HSE06 run on InAlS₃ (space group Cc) finished: average distance from In to its 4 nearest neighbors = 2.489 Å, average distance from Al to its 4 nearest neighbors = 2.271 Å